## Ag2MgSiSe3S in Cm, vacancy on the S sublattice
DD-RSH-CAM results
transition level above valence band (+2/0): 0.83 eV
transition level below conduction band (+2/0): 1.60 eV
transition level above valence band (0/-1): 1.95 eV
transition level below conduction band (0/-1): 0.48 eV

## AgHg(SO4)2 in C2/m
r²SCAN results
nearest neighbours (S–O): 1.44 Å
nearest neighbours (Ag–O): 2.22 Å
nearest neighbours (Hg–O): 2.33 Å

## fergusonite LaNbO4 in C2/c, Se on the Nb site, on 1 of 4 sublattice sites
r2SCAN+rVV10 results
computed gap between filled and empty levels: 1.210 eV

## C14H10N4O6S in P-1
r²SCAN results
r2SCAN gap without the coupling: 1.73 eV

## CaMg5Rh2 in Immm
r²SCAN results
resistivity times mean free path along worst axis: 20.4 ×10⁻¹⁶ Ω m²

## In6GaSn5 in Immm
r²SCAN results
permittivity at 633 nm (ε1): -38
permittivity at 633 nm (ε2): 23

## FrFeTe2 in Immm
r2SCAN+rVV10 results
electron density of states mass: 1.9 m_e
effective density of conduction states at 300 K: 6.7e+19 per cm³
distance to the next conduction band of its spin: 0.07 eV
hole mass: 0.81 m_e
hole density of states mass: 1.6 m_e
effective density of valence states at 300 K: 4.9e+19 per cm³

## CaMgOS(100) surface in Pca2_1, Mg termination above O, from the bulk band edges
HSE06 results
surface electron affinity: 1.43 eV

## GeSe in P6_3mc
optB86b-vdW results
magnetic moment: 0.00 μB per atom

## Lu3O4Br in Cmcm, temperature: 300, mass of: Lu, mass: 88.9
Boltzmann equation in r2SCAN, with Lu's mass set to 88.9 results
mean lattice thermal conductivity at 300 K by the Boltzmann equation in r2SCAN, with one element's mass changed: 6.92 W/(m K)
lattice thermal conductivity in its best direction at 300 K by the Boltzmann equation in r2SCAN, with one element's mass changed: 8.49 W/(m K)
lattice thermal conductivity in its worst direction at 300 K by the Boltzmann equation in r2SCAN, with one element's mass changed: 4.81 W/(m K)
ratio of the best direction's lattice thermal conductivity to the worst's at 300 K by the Boltzmann equation in r2SCAN, with one element's mass changed: 1.77
mean lattice thermal conductivity with one isotope of each element at 300 K by the Boltzmann equation in r2SCAN, with one element's mass changed: 6.96 W/(m K)
mean width of the phonons, as a share of their frequency, at 300 K by the Boltzmann equation in r2SCAN, with one element's mass changed: 1.39 %

## Cs2ZrO3 in Cmcm
r²SCAN results
rms displacement along one axis at 0 K (Cs): 0.047 Å
rms displacement along one axis at 0 K (Zr): 0.037 Å
rms displacement along one axis at 0 K (O): 0.069 Å

## SnS2 in R-3m, P on the S site, Wyck. 6c, x/a = 0, y/b = 0, z/c = 0.25
r2SCAN+rVV10 with HSE06 band edges results
remark: further charges may be stable
zero phonon line (hole capture at charge -1): 1.20 eV
relaxation energy (hole capture at charge -1): 0.38 eV
mean phonon energy (hole capture at charge -1): 23 meV
lower bound on the Huang Rhys factor (hole capture at charge -1): 16.4
classical barrier to nonradiative capture (hole capture at charge -1): 0.45 eV
emission peak if radiative (hole capture at charge -1): 0.82 eV

## La2NiSi3 in Fmmm
r²SCAN results
remark: metallic, and in good metals electrons carry most of the heat
bulk over shear modulus: 1.46
longitudinal sound speed: 5.73 km/s
transverse sound speed: 3.43 km/s
mean sound speed: 3.80 km/s
Debye temperature: 409 K
minimum lattice thermal conductivity: 0.92 W/(m K)

## Y3SbS in Cmcm
r2SCAN+rVV10 results
remark: metallic, and in good metals electrons carry most of the heat
bulk over shear modulus: 1.86
longitudinal sound speed: 4.92 km/s
transverse sound speed: 2.76 km/s
mean sound speed: 3.07 km/s
Debye temperature: 310 K
minimum lattice thermal conductivity: 0.67 W/(m K)

## TlBr in Cmcm, sheet, 2 layers
r2SCAN+rVV10 results
cleavage energy: 0.38 J/m²

## CaCoF4 in I41/a, (001) surface, 8.2 Å film
PBEsol results
magnetic moment: 0.50 μB per atom